First-principles data

According to r2SCAN+rVV10, Ga2Te2S [Cc] (at a temperature of 600 K) has a force from third-order IFCs as % of that from second-order IFCs at classical thermal displacements of 26, a percentage of the inverse lifetime of heat-carrying phonons due to four-phonon collisions of 31 and a percent of lattice heat conduction due to interband phonon tunneling of 11. At the r2SCAN level, CoY3Si2 [Pnma] shows a cell volume per atom of 21.9 Å^3/atom.